Calculated properties

r²SCAN gives rhombohedral Ba<sub>7</sub>Sc(BO<sub>3</sub>)<sub>6</sub> [R-3, no. 148] a vibrational entropy at 50 K of 86 J/(mol K), a vibrational entropy at 100 K of 246 J/(mol K), a vibrational entropy at 200 K of 522 J/(mol K), a vibrational entropy at 298 K of 730 J/(mol K), a vibrational entropy at 600 K of 1178 J/(mol K) and a vibrational entropy at 1000 K of 1552 J/(mol K). r2SCAN+U predicts that rhombohedral ZnMnF<sub>6</sub> [R-3, no. 148] has a vibrational entropy at 50 K of 11.2 J/(mol K), a vibrational entropy at 100 K of 44.8 J/(mol K), a vibrational entropy at 200 K of 116.0 J/(mol K), a vibrational entropy at 298 K of 174.4 J/(mol K), a vibrational entropy at 600 K of 297.6 J/(mol K) and a vibrational entropy at 1000 K of 396.0 J/(mol K). r2SCAN+U predicts that rhombohedral BiMg<sub>2</sub>MnO<sub>6</sub> [R3, no. 146] has a vibrational entropy at 50 K of 9 J/(mol K), a vibrational entropy at 100 K of 35 J/(mol K), a vibrational entropy at 200 K of 107 J/(mol K), a vibrational entropy at 298 K of 175 J/(mol K), a vibrational entropy at 600 K of 326 J/(mol K) and a vibrational entropy at 1000 K of 448 J/(mol K). r²SCAN gives orthorhombic FeAl<sub>3</sub>Si<sub>2</sub> [Pbcn, no. 60] a vibrational entropy at 50 K of 4.2 J/(mol K), a vibrational entropy at 100 K of 25.2 J/(mol K), a vibrational entropy at 200 K of 82.2 J/(mol K), a vibrational entropy at 298 K of 129.6 J/(mol K), a vibrational entropy at 600 K of 226.2 J/(mol K) and a vibrational entropy at 1000 K of 300.6 J/(mol K). r2SCAN+rVV10 predicts that rhombohedral C<sub>8</sub>H<sub>12</sub>FeK<sub>2</sub>N<sub>12</sub> [R-3, no. 148] has a vibrational entropy at 50 K of 77 J/(mol K), a vibrational entropy at 100 K of 203 J/(mol K), a vibrational entropy at 200 K of 406 J/(mol K), a vibrational entropy at 298 K of 574 J/(mol K), a vibrational entropy at 600 K of 945 J/(mol K) and a vibrational entropy at 1000 K of 1284 J/(mol K). r²SCAN gives orthorhombic CaMnOS [Cmc2<sub>1</sub>, no. 36] a vibrational entropy at 50 K of 7.6 J/(mol K), a vibrational entropy at 100 K of 28.8 J/(mol K), a vibrational entropy at 200 K of 71.2 J/(mol K), a vibrational entropy at 298 K of 104.0 J/(mol K), a vibrational entropy at 600 K of 168.4 J/(mol K) and a vibrational entropy at 1000 K of 218.4 J/(mol K). r2SCAN+rVV10 gives trigonal Ca<sub>2</sub>SnI<sub>6</sub> [P-31m, no. 162] a vibrational entropy at 50 K of 103.5 J/(mol K), a vibrational entropy at 100 K of 217.8 J/(mol K), a vibrational entropy at 200 K of 359.1 J/(mol K), a vibrational entropy at 298 K of 446.4 J/(mol K), a vibrational entropy at 600 K of 601.2 J/(mol K) and a vibrational entropy at 1000 K of 715.5 J/(mol K). r2SCAN+rVV10 gives RbNaPb2As2 [P3m1] a vibrational entropy at 50 K of 64.2 J/(mol K), a vibrational entropy at 100 K of 133.8 J/(mol K), a vibrational entropy at 200 K of 226.2 J/(mol K), a vibrational entropy at 298 K of 283.2 J/(mol K), a vibrational entropy at 600 K of 386.4 J/(mol K) and a vibrational entropy at 1000 K of 462.6 J/(mol K). r2SCAN+rVV10 predicts that tetragonal In<sub>2</sub>SnSe [I-42d, no. 122] has a vibrational entropy at 50 K of 36.4 J/(mol K), a vibrational entropy at 100 K of 80.0 J/(mol K), a vibrational entropy at 200 K of 139.6 J/(mol K), a vibrational entropy at 298 K of 177.6 J/(mol K), a vibrational entropy at 600 K of 246.0 J/(mol K) and a vibrational entropy at 1000 K of 296.8 J/(mol K). r2SCAN+rVV10 predicts that rhombohedral CdInAsS [R3m, no. 160] has a vibrational entropy at 50 K of 26.8 J/(mol K), a vibrational entropy at 100 K of 61.6 J/(mol K), a vibrational entropy at 200 K of 115.2 J/(mol K), a vibrational entropy at 298 K of 151.2 J/(mol K), a vibrational entropy at 600 K of 218.8 J/(mol K) and a vibrational entropy at 1000 K of 269.2 J/(mol K). r2SCAN+rVV10 predicts that trigonal KMgIrCl<sub>6</sub> [P-31c, no. 163] has a vibrational entropy at 50 K of 40.5 J/(mol K), a vibrational entropy at 100 K of 105.3 J/(mol K), a vibrational entropy at 200 K of 217.8 J/(mol K), a vibrational entropy at 298 K of 297.0 J/(mol K), a vibrational entropy at 600 K of 446.4 J/(mol K) and a vibrational entropy at 1000 K of 559.8 J/(mol K). r²SCAN predicts that MgRu2O6 [P321] has a vibrational entropy at 50 K of 3.6 J/(mol K), a vibrational entropy at 100 K of 19.8 J/(mol K), a vibrational entropy at 200 K of 75.6 J/(mol K), a vibrational entropy at 298 K of 132.3 J/(mol K), a vibrational entropy at 600 K of 263.7 J/(mol K) and a vibrational entropy at 1000 K of 372.6 J/(mol K). r²SCAN predicts that VNiSi [Pnma] has a vibrational entropy at 50 K of 2.1 J/(mol K), a vibrational entropy at 100 K of 13.5 J/(mol K), a vibrational entropy at 200 K of 42.3 J/(mol K), a vibrational entropy at 298 K of 66.0 J/(mol K), a vibrational entropy at 600 K of 114.3 J/(mol K) and a vibrational entropy at 1000 K of 151.5 J/(mol K). r²SCAN predicts that monoclinic ZrO<sub>2</sub> has a vibrational entropy at 50 K of 1.8 J/(mol K), a vibrational entropy at 100 K of 9.6 J/(mol K), a vibrational entropy at 200 K of 30.9 J/(mol K), a vibrational entropy at 298 K of 51.0 J/(mol K), a vibrational entropy at 600 K of 95.7 J/(mol K) and a vibrational entropy at 1000 K of 132.0 J/(mol K). Experiment gives ZrO2 (P21/c) a standard entropy of 50.32 J/(mol K) (monoclinic, 298 K). r²SCAN predicts that double perovskite Sr<sub>2</sub>MgOsO<sub>6</sub> has a vibrational entropy at 50 K of 17 J/(mol K), a vibrational entropy at 100 K of 62 J/(mol K), a vibrational entropy at 200 K of 151 J/(mol K), a vibrational entropy at 298 K of 224 J/(mol K), a vibrational entropy at 600 K of 377 J/(mol K) and a vibrational entropy at 1000 K of 499 J/(mol K). r2SCAN+rVV10 gives ZrTeSeS [P21/m] a vibrational entropy at 50 K of 17.2 J/(mol K), a vibrational entropy at 100 K of 50.0 J/(mol K), a vibrational entropy at 200 K of 102.8 J/(mol K), a vibrational entropy at 298 K of 139.2 J/(mol K), a vibrational entropy at 600 K of 206.4 J/(mol K) and a vibrational entropy at 1000 K of 257.2 J/(mol K). r2SCAN+rVV10 gives orthorhombic Cs<sub>2</sub>Mn<sub>3</sub>Te<sub>4</sub> [Ibam, no. 72] a vibrational entropy at 50 K of 90.0 J/(mol K), a vibrational entropy at 100 K of 196.2 J/(mol K), a vibrational entropy at 200 K of 333.0 J/(mol K), a vibrational entropy at 298 K of 419.4 J/(mol K), a vibrational entropy at 600 K of 573.3 J/(mol K) and a vibrational entropy at 1000 K of 687.6 J/(mol K). r2SCAN+rVV10 gives gamma-CsPbCl<sub>3</sub> a vibrational entropy at 50 K of 63.0 J/(mol K), a vibrational entropy at 100 K of 127.0 J/(mol K), a vibrational entropy at 200 K of 205.5 J/(mol K), a vibrational entropy at 298 K of 254.0 J/(mol K), a vibrational entropy at 600 K of 340.0 J/(mol K) and a vibrational entropy at 1000 K of 403.5 J/(mol K). r²SCAN predicts that hexagonal La<sub>3</sub>FeAlS<sub>7</sub> [P6<sub>3</sub>, no. 173] has a vibrational entropy at 50 K of 40 J/(mol K), a vibrational entropy at 100 K of 125 J/(mol K), a vibrational entropy at 200 K of 271 J/(mol K), a vibrational entropy at 298 K of 376 J/(mol K), a vibrational entropy at 600 K of 575 J/(mol K) and a vibrational entropy at 1000 K of 726 J/(mol K). r2SCAN+rVV10 gives monoclinic YAlSe<sub>3</sub> [Pm, no. 6] a vibrational entropy at 50 K of 24.0 J/(mol K), a vibrational entropy at 100 K of 64.5 J/(mol K), a vibrational entropy at 200 K of 129.5 J/(mol K), a vibrational entropy at 298 K of 174.0 J/(mol K), a vibrational entropy at 600 K of 257.5 J/(mol K) and a vibrational entropy at 1000 K of 320.5 J/(mol K). r2SCAN+rVV10 predicts that triclinic SbOF<sub>3</sub> [P-1, no. 2] has a vibrational entropy at 50 K of 13.5 J/(mol K), a vibrational entropy at 100 K of 36.5 J/(mol K), a vibrational entropy at 200 K of 80.0 J/(mol K), a vibrational entropy at 298 K of 115.0 J/(mol K), a vibrational entropy at 600 K of 190.0 J/(mol K) and a vibrational entropy at 1000 K of 251.0 J/(mol K). r²SCAN predicts that orthorhombic NiGe [Pnma, no. 62] has a vibrational entropy at 50 K of 3.8 J/(mol K), a vibrational entropy at 100 K of 17.0 J/(mol K), a vibrational entropy at 200 K of 42.4 J/(mol K), a vibrational entropy at 298 K of 60.4 J/(mol K), a vibrational entropy at 600 K of 93.8 J/(mol K) and a vibrational entropy at 1000 K of 119.0 J/(mol K). r²SCAN predicts that ThOs4As12 [Im-3] has a vibrational entropy at 50 K of 44 J/(mol K), a vibrational entropy at 100 K of 158 J/(mol K), a vibrational entropy at 200 K of 372 J/(mol K), a vibrational entropy at 298 K of 524 J/(mol K), a vibrational entropy at 600 K of 808 J/(mol K) and a vibrational entropy at 1000 K of 1022 J/(mol K). r2SCAN+rVV10 predicts that hexagonal WMoTeSe<sub>3</sub> [P-6m2, no. 187] has a vibrational entropy at 50 K of 16.8 J/(mol K), a vibrational entropy at 100 K of 58.2 J/(mol K), a vibrational entropy at 200 K of 134.4 J/(mol K), a vibrational entropy at 298 K of 187.8 J/(mol K), a vibrational entropy at 600 K of 288.0 J/(mol K) and a vibrational entropy at 1000 K of 363.6 J/(mol K). r²SCAN predicts that monoclinic Sr<sub>6</sub>GaRu<sub>2</sub>O<sub>12</sub> [C2/m, no. 12] has a vibrational entropy at 50 K of 34 J/(mol K), a vibrational entropy at 100 K of 136 J/(mol K), a vibrational entropy at 200 K of 340 J/(mol K), a vibrational entropy at 298 K of 502 J/(mol K), a vibrational entropy at 600 K of 834 J/(mol K) and a vibrational entropy at 1000 K of 1092 J/(mol K). r2SCAN+rVV10 predicts that rhombohedral CaLaAsTe [R3m, no. 160] has a vibrational entropy at 50 K of 20.0 J/(mol K), a vibrational entropy at 100 K of 60.8 J/(mol K), a vibrational entropy at 200 K of 120.0 J/(mol K), a vibrational entropy at 298 K of 158.0 J/(mol K), a vibrational entropy at 600 K of 226.4 J/(mol K) and a vibrational entropy at 1000 K of 277.2 J/(mol K). r²SCAN predicts that tetragonal CaPdF<sub>4</sub> [I4/mcm, no. 140] has a vibrational entropy at 50 K of 9.0 J/(mol K), a vibrational entropy at 100 K of 37.2 J/(mol K), a vibrational entropy at 200 K of 97.2 J/(mol K), a vibrational entropy at 298 K of 144.6 J/(mol K), a vibrational entropy at 600 K of 240.6 J/(mol K) and a vibrational entropy at 1000 K of 315.0 J/(mol K). r2SCAN+rVV10 gives tetragonal La<sub>2</sub>Bi [I4/mmm, no. 139] a vibrational entropy at 50 K of 30.0 J/(mol K), a vibrational entropy at 100 K of 70.2 J/(mol K), a vibrational entropy at 200 K of 118.8 J/(mol K), a vibrational entropy at 298 K of 147.9 J/(mol K), a vibrational entropy at 600 K of 200.1 J/(mol K) and a vibrational entropy at 1000 K of 238.2 J/(mol K). r²SCAN gives tetragonal SnGe<sub>2</sub>O<sub>4</sub> [P4<sub>2</sub>/mbc, no. 135] a vibrational entropy at 50 K of 12.6 J/(mol K), a vibrational entropy at 100 K of 42.0 J/(mol K), a vibrational entropy at 200 K of 104.3 J/(mol K), a vibrational entropy at 298 K of 155.4 J/(mol K), a vibrational entropy at 600 K of 263.2 J/(mol K) and a vibrational entropy at 1000 K of 349.3 J/(mol K). r²SCAN gives BaSc3(BO3)4 [R32] a vibrational entropy at 50 K of 20 J/(mol K), a vibrational entropy at 100 K of 80 J/(mol K), a vibrational entropy at 200 K of 218 J/(mol K), a vibrational entropy at 298 K of 336 J/(mol K), a vibrational entropy at 600 K of 604 J/(mol K) and a vibrational entropy at 1000 K of 836 J/(mol K). r²SCAN predicts that tetragonal Cr<sub>2</sub>Al [I4/mmm, no. 139] has a vibrational entropy at 50 K of 1.5 J/(mol K), a vibrational entropy at 100 K of 12.0 J/(mol K), a vibrational entropy at 200 K of 42.0 J/(mol K), a vibrational entropy at 298 K of 66.6 J/(mol K), a vibrational entropy at 600 K of 115.2 J/(mol K) and a vibrational entropy at 1000 K of 152.4 J/(mol K). r²SCAN predicts that tetragonal Zr<sub>2</sub>Ni<sub>2</sub>AlSb [I-42d, no. 122] has a vibrational entropy at 50 K of 9.6 J/(mol K), a vibrational entropy at 100 K of 46.2 J/(mol K), a vibrational entropy at 200 K of 118.8 J/(mol K), a vibrational entropy at 298 K of 171.6 J/(mol K), a vibrational entropy at 600 K of 271.8 J/(mol K) and a vibrational entropy at 1000 K of 347.4 J/(mol K).